First-principles data

## chalcopyrite AlAgSe2
PBE results
unit cell volume: 404.2 Å³
number of atoms in the cell: 16
volume per atom: 25.26 Å³

## monoclinic Al3Ga3In2N8 (space group Pm)
rSCAN results
volume of the unit cell: 191.8 Å³
number of atoms in the cell: 16